At the r2SCAN+rVV10 level, the (001) C<sub>4</sub>H<sub>3</sub>KN<sub>2</sub>O<sub>4</sub> surface (No. 15) (O termination above K) shows a perpendicular relaxation of the outermost oxygen atoms away from the slab's central plane of -0.02 angstrom.
At the r2SCAN meta-GGA level, the (001) BaGe<sub>5</sub> surface (No. 74) (Ba termination above 2 Ge) shows a perpendicular relaxation of the outermost barium atoms away from the slab's central plane of -0.28 angstrom.
According to r2SCAN meta-GGA, the (0001) surface of C40 TaSi2 (P6422) (ending in TaSi2 over TaSi2) has a perpendicular relaxation of the outermost tantalum atoms away from the slab's central plane of -0.08 angstrom and a perpendicular relaxation of the outermost silicon atoms away from the slab's central plane of 0.10 angstrom.
At the r2SCAN meta-GGA level, the (010) surface of CuSnF6 (P-1) (ending in F over 2 F) shows a perpendicular relaxation of the outermost fluorine atoms away from the slab's central plane of -0.01 angstrom.
At the r2SCAN meta-GGA level, the (111) LiAuS surface (No. 70) (a half layer of Au termination above Li) shows a perpendicular relaxation of the outermost gold atoms away from the slab's central plane of -1.14 angstrom.
At the r2SCAN+rVV10 level, the (001) surface of Cu2HgSnTe4 (I-42m) (ending in half a plane of Cu over 2 Te) shows a perpendicular relaxation of the outermost copper atoms away from the slab's central plane of -1.29 angstrom.
According to r2SCAN meta-GGA, the (112) surface of NbGa2Al (I-4m2) (ending in NbGa2Al over NbGa2Al) has a perpendicular relaxation of the outermost niobium atoms away from the slab's central plane of -0.09 angstrom and a perpendicular relaxation of the outermost aluminum atoms away from the slab's central plane of 0.01 angstrom.
According to r2SCAN meta-GGA, the (100) AgHg<sub>2</sub>AlS<sub>4</sub> surface (No. 121) (2 S termination above AgHg<sub>2</sub>Al) has a perpendicular relaxation of the outermost sulfur atoms away from the slab's central plane of 0.19 angstrom.